First-principles data

MACE-MPA-0 (machine-learned potential) run on Co₂RhW (P4/mmm) finished: C44 = 191.8 GPa, Poisson's ratio (Voigt–Reuss–Hill average) = 0.260, longitudinal wave speed cL in a polycrystal = 6.096 km s⁻¹, polycrystalline transverse sound velocity = 3.470 km s⁻¹, elastic Debye temperature θD = 492.3 K
PET-MAD-S 1.6 (machine-learned potential) run on CN₂TaV₂ (P3m1) finished: C44 = 192.0 GPa, Poisson's ratio (Voigt–Reuss–Hill average) = 0.192, longitudinal wave speed cL in a polycrystal = 7.931 km s⁻¹, polycrystalline transverse sound velocity = 4.896 km s⁻¹, elastic Debye temperature θD = 758.8 K
PET-OMAD-S (machine-learned potential) run on wurtzite BP, pressure: 4 GPa finished: C44 = 119.8 GPa, Poisson's ratio (Voigt–Reuss–Hill average) = 0.193, longitudinal wave speed cL in a polycrystal = 10.92 km s⁻¹, polycrystalline transverse sound velocity = 6.738 km s⁻¹, elastic Debye temperature θD = 986.4 K; vs measured: BP (F-43m) at ambient pressure: Poisson's ratio 0.19, Debye temperature 985 K
PBEsol run on LiPd₂Sn (Fm3̄m) finished: C44 = 63.36 GPa, Poisson's ratio (Voigt–Reuss–Hill average) = 0.409